crystal, symmetry, functional, remark, result
Ce3EuErN5, P21/m, r2SCAN, -, E_hull (compound itself excluded from the hull) 15 meV per atom; N(E_F) 0.86 per eV per atom
Ca8Y7Bi8GaSe32, Cm, HSEsol, with spin-orbit coupling, E_hull (compound itself excluded from the hull) 51 meV per atom
Mn7Co5Po2, Amm2, r2SCAN, -, E_hull (compound itself excluded from the hull) 94 meV per atom; N(E_F) 0.37 per eV per atom